| compound | theory | remark | result |
|---|---|---|---|
| Mg-Ca-Zr amorphous alloy (36 at.% Ca and 19 at.% Zr, balance Mg) | r2SCAN meta-GGA | a learned potential made the glass; the alloy has partly unmixed; this method failed its lab check | total thermal conductivity at 600 K 12.2 W/m-K |
| amorphous Ta65N35 | r2SCAN meta-GGA | a learned potential made the glass; some cells are partly ordered; this method failed its lab check | total thermal conductivity at 100 K 1.46 W/m-K; total thermal conductivity at 150 K 2.04 W/m-K; total thermal conductivity at 200 K 2.59 W/m-K; total thermal conductivity at 250 K 3.12 W/m-K; total thermal conductivity at 400 K 4.67 W/m-K; total thermal conductivity at 500 K 5.71 W/m-K |
| amorphous W50Ni25P25 | r2SCAN meta-GGA | a learned potential made the glass; this method failed its lab check | total thermal conductivity at 600 K 8.54 W/m-K |
| Zr-Al-Cu amorphous alloy (22 at.% Al and 15 at.% Cu, balance Zr) | r2SCAN meta-GGA | a learned potential made the glass; this method failed its lab check | total thermal conductivity at 600 K 9.05 W/m-K |